Calculated properties

| Crystal | Space group | Functional | Heat capacity C_v at 50 K [J/(mol K)] | Heat capacity C_v at 100 K [J/(mol K)] | Heat capacity C_v at 200 K [J/(mol K)] | Heat capacity C_v at 298 K [J/(mol K)] | Heat capacity C_v at 600 K [J/(mol K)] | Heat capacity C_v at 1000 K [J/(mol K)] |
|---|---|---|---|---|---|---|---|---|
| Al1 Ba2 Nd1 O5 | P21 | DFT (r2SCAN) | 52.2 | 103.5 | 157.5 | 183.6 | 211.5 | 219.6 |
| B1 O2 Se1 Y1 | Cmc21 | DFT (r2SCAN) | 24.5 | 51.5 | 75.0 | 87.5 | 107.5 | 117.0 |